DFT results

monoclinic Rb₆Au₂OBr₂ (C2/m, #12) by r2SCAN+rVV10 -> formation energy -1.1 eV per atom
monoclinic GeSi₂Te₅ (C2/m, #12) by r2SCAN+rVV10 -> formation energy 0.0 eV per atom
hexagonal SrLiBi (P6̄m2, #187) by RPA@r2SCAN -> formation energy -0.9 eV per atom
RbBa2Mn2F11 (I4/mmm) by r2SCAN+U -> formation energy -3.4 eV per atom